According to r2SCAN+U, tetragonal Fe8Sr8O23 has a reflectance dip wavelength of 530 nm and a reflectivity at the bottom of the spectral dip of 20 %.
According to r2SCAN+rVV10 shifted to the HSE06 gap, GeAsP [P1, triclinic] has a calculated E_onset − E_g of 0.47 eV, a lowest photon energy with direct absorption coefficient α_dir ≥ 10 μm⁻¹ of 1.62 eV, a direct contribution to the absorption coefficient at 589 nm of 20 per μm and a maximum theoretical PV efficiency for a 0.5-micrometer-thick absorber (direct absorption only) of 15.3 %.
According to DFT-r2SCAN, Sc2VO8As [I-4m2, tetragonal] (temperature: 300 K) has a lattice thermal conductivity of 4.4 W/(m K), a κ_lat without phonon-isotope scattering of 4.4 W/(m K), a lattice thermal conductivity κ_L for 100 nm grains of 3.7 W/(m K), a lattice thermal diffusivity α_L of 1.7 mm²/s, a ρc_v of 2.59 MJ/(m³ K) and a heat-capacity-weighted anharmonic phonon linewidth as a percentage of frequency of 2.9.
According to DFT-r2SCAN, the (111) surface of Pt2CuIn [P4/mmm] (ending in Pt2CuIn over Pt2CuIn) has an outward shift δz of outer Pt atoms with respect to mid-slab of -0.11 angstrom, an outward shift δz of outer Cu atoms with respect to mid-slab of -0.08 angstrom and an outward shift δz of outer In atoms with respect to mid-slab of 0.23 angstrom.
At the PET-OMAD-S (machine-learned potential) level, Zn6AgZr2 [P6/mmm, hexagonal] (remark: without LO-TO splitting) shows a highest Γ-point phonon frequency of 234 cm^-1.
At the DFT-r2SCAN level, ZnS [P3m1] shows a formation energy relative to the convex hull of 0.0 meV/atom, a crystal binding energy relative to isolated atoms of 3.19 eV/atom and a volumetric mass density of 4.13 g/cm3. In experiments on ZnS (phase not stated), the cohesive energy is 602 kJ/mol, or 3.12 eV per atom (heats of formation). In experiments on ZnS (α, wurtzite, P63mc), the density is 4.08 g/cm³.
According to r2SCAN+D3(BJ), Sb2InSn [P4/mmm] (-2% biaxial strain in the (001) plane) has a mean in-plane stress (negative in compression) of -3.615 GPa.
At the r2SCAN+U+rVV10 level, Cs2PbCoBr6 [C2/m] shows a formation energy relative to the convex hull of 40 meV/atom, a volumetric mass density of 4.79 g/cm3 and a formation energy per atom including spin-orbit coupling of -1.318 eV/atom.
At the r2SCAN+rVV10 level, Bi2Tl (10-11) [P6/mmm, hexagonal] shows a surface energy per unit area of 0.44 J/m².
According to DFT-r2SCAN, AuRhNiHf [Pmmm, orthorhombic] has a 5d-projected local density of states at the Fermi level per eV per hafnium atom of 0.11, a 3d-projected local density of states at the Fermi level per eV per nickel atom of 0.16, a 4d-projected local density of states at the Fermi level per eV per rhodium atom of 0.032 and a 5d-projected local density of states at the Fermi level per eV per gold atom of 0.026.
At the DFT-HSE06 level, an O interstitial in melt-quenched amorphous Zr–Al–O (18.2 at.% Zr, 18.2 at.% Al and 63.6 at.% O) (site-averaged) (remark: this method missed its lab check; a learned potential made the glass; only 2 of 6 sites gave a value) shows a vertical trap level above the valence band edge for q = -1 → 0 of -0.09 eV and an E_CBM − ε_vert(-1→0) of 5.35 eV.
According to DFT-r2SCAN, SnPd4Ti [C2/m, monoclinic] has an average Bader charge of Ti of 1.55 e, an average Bader charge of Pd of -0.52 e and an average Bader charge of Sn of 0.53 e.
At the r2SCAN+SOC level, TaON [I41md] shows an intrinsic carrier concentration n_i at T = 900 K of 3.7e+14 cm^-3.
At the DFT-r2SCAN level, L12 Au3Ag shows a magnetic moment per atom of 0.00 μB per atom.
According to DFT-r2SCAN, BaSn2O3 [C2/c] has an electron effective mass of 0.65 m0.
According to RPBE, the (011) surface of LiPr2Ni2 [Immm] has a ΔE_ads of undissociated N2 at the RPBE level of -0.65 eV.
At the r2SCAN+rVV10 level, a-SnO2-ZnO-WO3 (27 mol% ZnO and 15 mol% WO3, balance SnO2) (remark: a learned potential made the glass; this method failed its lab check; its conductivities tend to be low) shows a thermal conductivity (Allen-Feldman, 100 K) of 0.398 W/(m K), a thermal conductivity (Allen-Feldman, 150 K) of 0.524 W/(m K), a thermal conductivity (Allen-Feldman, 200 K) of 0.609 W/(m K), a thermal conductivity (Allen-Feldman, 250 K) of 0.669 W/(m K), a thermal conductivity (Allen-Feldman, 400 K) of 0.765 W/(m K) and a thermal conductivity (Allen-Feldman, 500 K) of 0.795 W/(m K).
According to DFT-r2SCAN, Zn4ZrSc5 (001) [P4/mmm, tetragonal] (Sc-terminated, with Zn, Sc and Zn beneath) has a work function of 3.33 eV.
At the DFT-PBEsol level, VTiH4 [R-3m, rhombohedral] shows a bulk modulus B of 169 GPa.
At the DFT-r2SCAN level, CdBe3S3Se [Pmm2] shows a lowest zone-center optical phonon frequency (negative if imaginary) of 68.20 cm^-1.
According to DFT-r2SCAN, the (10-10) surface of Sr2Ni3CuSi2 [P3m1] (ending in half a plane of SrNi2 over SrNiCu and, on the other side, ending in half a plane of SrNi2 over 2 Si) has a mean surface excess energy per unit area of 1.50 J/m² and an average isotropic surface stress (positive = tensile) of 0.6 N/m.
According to the Boltzmann equation for a metal (r2SCAN, scaled by Ziman's formula, with PBEsol's spin-orbit correction), ScHf3B2BiS [P3m1, trigonal] (spin-orbit: if heavy) has a phonon contribution to the resistivity at 77 K from Ziman's formula with the r2SCAN functional and any spin-orbit coupling (SOC) correction of 6.20 μΩ·cm.
At the DFT-r2SCAN level, CdNa6O4 [P42/nmc, tetragonal] shows a highest lattice vibrational frequency of 496 cm^-1, a highest zone-centre LO frequency of 494 cm^-1, an arithmetic mean of the phonon frequencies of 247 cm^-1, a Debye temperature Θ_D based on the mean phonon frequency ⟨ω⟩ of 474 K, a maximum phonon gap of 9 cm^-1 and a zero-point vibrational energy of 45.9 meV/atom.
At the DFT-r2SCAN level, V2PtGa [P4/mmm] shows an absorptive part of the interband relative permittivity at 0.5 eV of 52, an absorptive part of the interband relative permittivity at 0.75 eV of 22, an absorptive part of the interband relative permittivity at 1 eV of 22, an absorptive part of the interband relative permittivity at 1.25 eV of 28, an absorptive part of the interband relative permittivity at 1.5 eV of 26 and an absorptive part of the interband relative permittivity at 2 eV of 23.
At the DFT-r2SCAN level, Y3NbRu4 [P4/mmm] shows a mean atomic volume of 18.5 Å³ per atom.
At the AM05 level, Zr2WTi2C5 [R3m] (remark: doubtful: it includes the strain energy of another functional's geometry) shows a formation energy from the elements of -0.73 eV/atom.
At the rVV10 level, 2H-NbS2 (biaxially strained by +2.4% in the (0001) plane) shows a DOS near E_F (about ±0.2 eV) of 1.063 states/eV per atom, a strain energy E_s of 15.55 meV/atom and a mean in-plane stress (negative in compression) of 4.949 GPa.
According to DFT-PBEsol, Cd6STe5 [P-3m1, trigonal] (remark: without LO-TO splitting) has a highest Γ-point phonon frequency of 180 cm^-1.
At the G0W0 with spin-orbit coupling level, Be3B7N7Te3 [P1, triclinic] shows a calculated bandgap of 2.30 eV.
At the DFT-HSE06 level, CuCrZrS4 [P2] shows a calculated bandgap of 1.44 eV.
At the r2SCAN+rVV10 shifted to the HSE06 gap level, Rb2GeS3 [C2/m, monoclinic] shows a b-axis refractive index at 589 nm of 1.93, a refractive index at 589 nm for light polarized at 10° to a of 2.04 and a refractive index n for 589 nm light polarised almost normal to the a–b plane of 2.05.
According to r2SCAN+rVV10, Ba3SiBr2 [Immm] has a density of states at the Fermi level of 0.10 per eV per atom.